Calculated properties

Ba$_2$CuO$_2$F$_2$ [I4/mmm, No. 139]
functional: r2SCAN+D3(BJ)
cell volume V: 221.1 Å³
number of atoms in the cell: 14

silver magnesium copper selenide (AgMgCuSe$_2$) [P2/c, No. 13]
functional: r2SCAN+SOC
cell volume: 222.7 Å³
number of atoms in the cell: 10